Simulation summary

With PET-OMAD-S (machine-learned potential), we obtain for InAlPSb [#156] a unit-cell volume of 108.5 Å³ and a number of formula units Z of 1.
With r2SCAN, we obtain for CaGaI3 [#62] a unit-cell volume (Z = 4) of 826.8 Å³.
Calculations on Bi2S2IBr [#11] with HSE06+D3 yield a unit cell volume (12 atoms) of 373.3 Å³.
With r²SCAN+D3(BJ), we obtain for GaBP2 [#160] a unit-cell volume (hexagonal axes) of 187.3 Å³ and a number of atoms in the cell of 12.
With MACE-MPA-0 (machine-learned potential), we obtain for Rb2Bi2O5 [#1] (remark: doubtful: the cells may differ in a second way, such as a distortion that only some of them made, so their differences needn't come from the stated change) a unit cell volume (9 atoms) of 199.6 Å³.
With r2SCAN, we obtain for aragonite-type europium(II) carbonate a conventional cell volume (Z = 4) of 256.4 Å³.
With SevenNet-l3i5 (machine-learned potential), we obtain for C14 ZrMn2 a conventional cell volume (Z = 4) of 172.3 Å³.
Calculations on La3Co2Zn3 [#63] with r2SCAN yield a volume of the unit cell of 704.3 Å³, a number of formula units Z of 4 and a volume per atom of 22.01 Å³.
Calculations on Ni2Ag3Cu2 [#12] with PBEsol yield a unit cell volume (14 atoms) of 186.8 Å³.
With r2SCAN, we obtain for W7Ru [C2/m] a unit cell volume (Z = 2) of 250.5 Å³.
Calculations on LuNi4Au [#216] with PBEsol yield a cell volume V (Z = 4) of 316.2 Å³ and a volume per atom of 13.18 Å³.
With PBEsol, we obtain for HfZrSnSiSe8 [#47] a cell volume V of 298.8 Å³, a number of formula units Z of 1 and a volume per atom of 24.90 Å³.
Calculations on LiNi2H2 [#164] with PBEsol yield a unit cell volume of 36.55 Å³ and a number of atoms in the cell of 5.
Calculations on Rb2TaBr6 [Fm-3m] with PET-MAD-S 1.6 (machine-learned potential) yield a conventional cell volume of 1186 Å³ and a number of atoms in the cell of 36.
With PET-OMAD-S (machine-learned potential), we obtain for KAgSb2S4 [#5] a unit-cell volume (Z = 2) of 417.2 Å³ and a volume per atom of 26.07 Å³.
With PBEsol, we obtain for CsHgInBr6 [#149] a unit cell volume (Z = 1) of 349.9 Å³ and a volume per atom of 38.88 Å³.
With PBE, we obtain for Sr2ZrTiO6 [#225] a unit cell volume (40 atoms) of 537.6 Å³.
Calculations on ThCr2Si2-type SrPd2Sb2 [#139] with r²SCAN+rVV10 yield a unit cell volume of 234.2 Å³ and a number of formula units Z of 2.
Calculations on Pt5GaP [#123] with HSE06 yield a cell volume of 104.7 Å³ and a number of formula units Z of 1.
Calculations on aluminum monoxycarbide [#160] with MACE-MPA-0 (machine-learned potential) yield a unit cell volume (hexagonal axes, Z = 3) of 139.7 Å³.
Calculations on LaRu2Al2 [I4/mmm] with PBEsol yield a conventional cell volume (Z = 2) of 186.5 Å³ and a volume per atom of 18.65 Å³.
Calculations on Ti6Ta2Mo [#147] with EAM (force field) (remark: doubtful) yield a unit-cell volume (Z = 1) of 158.5 Å³.
Calculations on rubidium hexabromotellurate [#87] with SevenNet-l3i5 (machine-learned potential) yield a volume of the unit cell of 695.3 Å³ and a number of formula units Z of 2.
Calculations on MnWV4 [F-43m] with HSE06 yield a cell volume (Z = 4) of 335.4 Å³.